Computed values

Eu2H6Tc (space group No. 225) by DFT (r2SCAN) → volume 11.3 Å³/atom
ML palladium disulfide supported on gold(111) by r2SCAN+rVV10 with HSE06 band edges (remark: this method failed a lab check: a barrier's change between two contacts, against spectra) → electron Schottky barrier 0.58 eV, hole Schottky barrier 1.657 eV